Simulation summary

Q: What does MACE-MPA-0 (machine-learned potential) give for TiCo4Au [F-43m]?
A: The unit cell volume (Z = 4) is 304.7 Å³.

Task: estimate the SevenNet-l3i5 (machine-learned potential) result for FePtNi6 [P4/mmm].
Answer: unit cell volume 91.44 Å³ and number of formula units Z 1